At the r2SCAN level, Al2 Co1 Ni1 Rh2 Ti2 [P-4m2] shows an electrons per atom (filled shells, Rh 4d) of 8.4, a band centre from the Fermi level (filled shells, Rh 4d) of -3.55 eV, an electrons per atom (filled shells, Al 3p) of 2.5 and a band centre from the Fermi level (filled shells, Al 3p) of -3.68 eV.

According to r2SCAN, a (10-11)-oriented surface of Na1 Sb1 Sr1 [P-62m] has a surface energy of 0.6 J/m2.

At the HSE06 level, Ge on Ga's site next to interstitial H in β-Ga2O3 [C2/m] shows a binding energy (positive if they attract) (Fermi level at the host's own trapped hole's level) of -0.36 eV, a binding energy (positive if they attract) (Fermi level at mid-gap) of -0.36 eV, a binding energy (positive if they attract) (Fermi level at the conduction band's bottom) of 0.49 eV and a binding energy (positive if they attract) (between neutral defects) of 0.49 eV.

According to r²SCAN+rVV10, Ag3 Cl4 F1 [Cc] has a hole mass (at 6° from c) of 1.3 m_e, a hole mass (at 6° from the normal to the bc plane) of 2.6 m_e and a hole mass (along b) of 3.2 m_e.

At the r2SCAN level, a (1 0 1)-oriented surface of As1 Co1 Ga1 Ni1 [Pmn21] shows a surface energy of 1.4 J/m2.

At the MACE-MPA-0 (machine-learned potential) level, Hf5 S1 Se3 [Cm] shows a lowest optical phonon at the zone centre (negative if imaginary) of 70.95 cm⁻¹.

According to r2SCAN, Cu3 La1 Ni2 [P6/mmm] has a shear modulus of 53.4 GPa, a Young's modulus of 140 GPa, a Poisson ratio of 0.31, a density of 8.43 g/cm³, a hydrostatic bulk modulus of 126 GPa and a universal anisotropy index of 0.10.

According to r2SCAN, Pd12Cu6Sb [R-3] has a quadrupole coupling size (Sb) of 40.6 MHz and a highest NQR line (Sb) of 12.2 MHz.

According to r2SCAN, a (0 1 0)-oriented surface of Ag5 F2 S4 V1 [Amm2] (Ag2F termination above S) has a surface energy of 0.2 J/m2.

According to r²SCAN with spin–orbit coupling, C8H12N6O3 [P-1] has a valence spin splitting of 0.00 meV, a valence spin splitting coefficient α of 0.00 eV Å, a conduction spin splitting of 0.00 meV and a conduction spin splitting coefficient α of 0.00 eV Å.

At the r2SCAN level, Li1 Mn1 Na1 Se3 [P21/m] shows a volume of 21 Å³/atom.

According to r2SCAN, Ge1 Mg2 O4 [Imma] has a lowest optical phonon at the zone centre (negative if imaginary) of 151.8 cm⁻¹, a mean lattice thermal conductivity at 300 K of 21.71 W/(m K) and a mean lattice thermal conductivity at 300 K with a single isotope of each element of 22.25 W/(m K).

According to r²SCAN with spin–orbit coupling, electrons in Hg4Te2SeS [I-42m] (remark: The undoped crystal's own electrons and holes change the coefficient by 10 μV/K or more up to 10¹⁸ per cm³ at 300 K, up to 10¹⁹ at 600 K and up to 10¹⁹ at 900 K, and the second set's often at heavier doping and lower temperature too. Those values hang on the gap, and on giving electrons and holes the same relaxation time. r2SCAN usually makes a gap too narrow. HSE06 gives these bands no gap) has a highest power factor over relaxation time (300 K) of 1.5 ×10¹⁰ W/(m K² s), a highest power factor over relaxation time (600 K) of 3.6 ×10¹⁰ W/(m K² s) and a highest power factor over relaxation time (900 K) of 8.9 ×10¹⁰ W/(m K² s).

At the r²SCAN+U+rVV10 level, Cu2 I8 Pu1 [C2/m] shows an electrons per atom (filled shells, Cu 3d) of 9.8, a band centre from the valence band top (filled shells, Cu 3d) of -2.39 eV, an electrons per atom (filled shells, Pu 6d) of 2.5, an electrons per atom (filled shells, Pu 5f) of 5.1, a band centre from the valence band top (filled shells, Pu 5f) of -1.44 eV and an electrons per atom (filled shells, I 5p) of 5.1.

According to r2SCAN, Ga2 Ni5 Sb1 [I4/mmm] has a magnetisation of 0.051 T and a spin polarisation at Fermi level of -1 %.

According to r2SCAN, a (0001)-oriented surface of Ag1 Lu1 Sn1 [P-62m] (Lu3Sn termination above Ag3Sn2) has a work function of 3.9 eV.